[DFT-HSE06] α-Al2O3 (R-3c), Y on Al's site next to a vacancy of Al (remark: Y_Al–v_Al(+2) can rearrange into a lower defect; the host may rearrange around Y_Al–v_Al(+2); Y_Al–v_Al(+1) can rearrange into a lower defect; the host may rearrange around Y_Al–v_Al(+1); Y_Al–v_Al can rearrange into a lower defect): (2+/+) defect level above the top of the valence band = 0.73 eV, (2+/+) defect level below the bottom of the conduction band = 7.37 eV
[DFT-r2SCAN] wurtzite ZnO (P63mc), Al–Sn defect pair (Al_Zn–Sn_Zn): (3+/+) defect level above the top of the valence band = 1.03 eV
[DFT-HSE06] Ag2GaAlSe4 (I-4), vacant Al site: (+/0) defect level above the top of the valence band = 0.55 eV, (+/0) defect level below the bottom of the conduction band = 1.33 eV, (2-/3-) defect level above the top of the valence band = 1.35 eV, (2-/3-) defect level below the bottom of the conduction band = 0.53 eV
[DD-RSH-CAM] TiSnO4 (I41md), Sb on Sn's site: (+/0) defect level above the top of the valence band = 3.46 eV, (+/0) defect level below the bottom of the conduction band = 1.09 eV
[DFT-HSE06] LaAlO3 glass, vacant O site, average over sites (remark: this method failed its lab check; a learned potential made the glass): (2+/+) defect level above the top of the valence band = 3.64 eV, (2+/+) defect level below the bottom of the conduction band = 1.62 eV, (+/0) defect level above the top of the valence band = 3.55 eV, (+/0) defect level below the bottom of the conduction band = 1.72 eV, (0/-) defect level above the top of the valence band = 4.78 eV, (0/-) defect level below the bottom of the conduction band = 0.48 eV
[r2SCAN with HSE06 band edges] FrSc(SeO4)2 (P-3), vacant O site, Wyckoff 2d, x = 1/3, y = 2/3, z = 0.13 (remark: further charges may be stable): (2+/+) defect level above the top of the valence band = 1.02 eV, (2+/+) defect level below the bottom of the conduction band = 5.20 eV, (+/0) defect level above the top of the valence band = 1.49 eV, (+/0) defect level below the bottom of the conduction band = 4.72 eV
[DFT-r2SCAN] monoclinic Ga2O3, Ge–Zr defect pair (Ge_Ga–Zr_Ga) (remark: at or just beyond a band edge in HSE06): (2+/0) defect level above the top of the valence band = 3.31 eV
[DFT-HSE06] AgAsTeO6 (P-31c), O-site N: (0/-) defect level above the top of the valence band = 1.06 eV, (0/-) defect level below the bottom of the conduction band = 1.05 eV
[DFT-r2SCAN] 4H-SiC (P63mc), Mg–Si defect pair (Mg_Si–Si_C): (3+/0) defect level above the top of the valence band = 0.62 eV, (0/-) defect level above the top of the valence band = 1.13 eV, (-/2-) defect level above the top of the valence band = 2.02 eV
[DD-RSH-CAM] Mg2Si2As3P (C2), vacant As site, at (0, 0.7, 0), Wyckoff 2a: (3+/2+) defect level above the top of the valence band = 0.33 eV, (3+/2+) defect level below the bottom of the conduction band = 1.64 eV, (2+/+) defect level above the top of the valence band = 0.43 eV, (2+/+) defect level below the bottom of the conduction band = 1.53 eV, (+/0) defect level above the top of the valence band = 0.84 eV, (+/0) defect level below the bottom of the conduction band = 1.12 eV
[r2SCAN+rVV10 with HSE06 band edges] K5AuP2 (P63/mmc), K-site Sr, Wyckoff 4f, x = 1/3, y = 2/3, z = 0.05: (+/0) defect level above the top of the valence band = 1.19 eV, (+/0) defect level below the bottom of the conduction band = 0.04 eV
[DFT-HSE06] BeCN2 (I-42d), N-site S: (+/-) defect level above the top of the valence band = 2.86 eV, (+/-) defect level below the bottom of the conduction band = 2.94 eV, (-/2-) defect level above the top of the valence band = 5.11 eV, (-/2-) defect level below the bottom of the conduction band = 0.70 eV, (2-/3-) defect level above the top of the valence band = 5.12 eV, (2-/3-) defect level below the bottom of the conduction band = 0.68 eV
[r2SCAN+rVV10 with HSE06 band edges] InGaAlSb3 (Imm2), vacant Sb site, site multiplicity 2, Wyckoff letter b, coordinates 0, 0.5, 0.91 (remark: further charges may be stable): (+/-) defect level above the top of the valence band = 0.30 eV, (+/-) defect level below the bottom of the conduction band = 0.65 eV, (-/2-) defect level above the top of the valence band = 0.74 eV, (-/2-) defect level below the bottom of the conduction band = 0.21 eV
[PBE0] hexagonal La2O3 (P-3m1), F on O's site: (+/-) defect level above the top of the valence band = 5.42 eV
[r2SCAN with HSE06 band edges] ordered Hf0.25Zr0.75O2 (I-42m), interstitial H atom: (+/-) defect level above the top of the valence band = 3.97 eV, (+/-) defect level below the bottom of the conduction band = 1.85 eV
[DFT-r2SCAN] sinoite (Si2N2O), vacancy–vacancy defect pair (Va_O–Va_Si): (0/-) defect level above the top of the valence band = 1.72 eV, (-/2-) defect level above the top of the valence band = 2.54 eV